DFT results

Formula & Space group & Functional & Remark & Result \\
\hline
zirconium carbide & Immm & SevenNet-0 (machine-learned potential) & - & unit cell volume (4 atoms) 52.67 Å³ \\
BaHfO$_{8}$V$_{2}$ & P$\bar{3}$m1 & LDA+U & - & cell volume V (12 atoms) 190.4 Å³ \\
CuAu-ordered AlAs$_{2}$Ga & P$\bar{4}$m2 & PET-OMAD-S (machine-learned potential) & - & unit cell volume 91.34 Å³; number of formula units Z 1 \\
S$_{2}$SeTeZr$_{2}$ & P3m1 & r²SCAN+rVV10 & - & volume of the unit cell 153.2 Å³; number of formula units Z 1; volume per atom 25.53 Å³ \\
VNbCSn & P-6m2 & r²SCAN+D3(BJ)-ATM & - & volume of the unit cell 116.0 Å³; number of formula units Z 2 \\
As$_{2}$CsGeNa & Ima2 & LDA & - & unit-cell volume (20 atoms) 640.1 Å³; volume per atom 32.01 Å³ \\
P$_{4}$Ru$_{6}$Sc & P$\bar{6}$m2 & PBEsol & - & conventional cell volume (Z = 1) 147.8 Å³ \\
SFMO & P4/mmm & r2SCAN & doubtful & volume of the unit cell 123.8 Å³; number of formula units Z 1 \\
CuRhSc$_{2}$ & Fm$\bar{3}$m & r2SCAN & - & unit cell volume 268.4 Å³; number of formula units Z 4 \\
MgSnN2 & Ima2 & PBE+D3 & - & volume of the conventional unit cell 274.5 Å³; number of atoms in the cell 16 \\
AgCuN & P$\bar{6}$m2 & PBEsol & - & volume of the conventional unit cell 39.45 Å³; number of atoms in the cell 3; volume per atom 13.15 Å³ \\
Cl$_{6}$NS$_{2}$Sb & Immm & rVV10 & - & conventional cell volume 507.8 Å³; number of atoms in the cell 20; volume per atom 25.39 Å³ \\
MoS$_{3}$SeTa & P$\bar{3}$m1 & PBE+D3(BJ) & - & unit-cell volume 223.8 Å³; number of formula units Z 2; volume per atom 18.65 Å³ \\
FeV & Pm$\bar{3}$m & PBEsol & - & volume of the unit cell 22.86 Å³; number of atoms in the cell 2 \\
alpha-gallium oxide & R$\bar{3}$c & WC & - & cell volume V (hexagonal axes, 30 atoms) 296.5 Å³; volume per atom 9.884 Å³ \\
Ga$_{3}$Si$_{5}$Ti$_{4}$ & Cm & r2SCAN & - & unit cell volume 355.9 Å³; number of atoms in the cell 24 \\
ordered Ba$_{0.75}$Sr$_{0.25}$O & Pm$\bar{3}$m & r²SCAN+SOC & - & unit-cell volume 162.9 Å³; number of atoms in the cell 8 \\
anduoite (ruthenium diarsenide) & - & PET-MAD-S 1.6 (machine-learned potential) & - & cell volume (6 atoms) 101.5 Å³; volume per atom 16.92 Å³ \\
tin selenohypodiphosphate & P2$_{1}$/c & r²SCAN+rVV10 & - & unit cell volume 516.8 Å³; number of formula units Z 2; volume per atom 25.84 Å³ \\
AcLi$_{3}$P$_{2}$ & P$\bar{3}$m1 & r²SCAN+D3(BJ)-ATM & - & unit cell volume (Z = 1) 112.6 Å³ \\
C$_{2}$HfSc$_{2}$ & Immm & OFR2 & - & conventional cell volume 151.2 Å³; number of formula units Z 2 \\
potassium chlorite & Cmcm & r2SCAN & - & cell volume V 285.6 Å³; number of atoms in the cell 16 \\
Ag$_{4}$CuIn$_{3}$ & P3m1 & r2SCAN & - & unit-cell volume 152.0 Å³; number of atoms in the cell 8 \\
GeSc$_{5}$Te$_{5}$ & C2/m & r²SCAN+rVV10 & - & volume of the conventional unit cell 576.8 Å³; number of atoms in the cell 22 \\